Calculated properties

[r²SCAN+rVV10] C3H5N3O2 [Pna21]: N 2p PDOS per atom integrated over occupied states = 3.5, DOS-weighted average of E − E_VBM over occupied N 2p states = -6.06 eV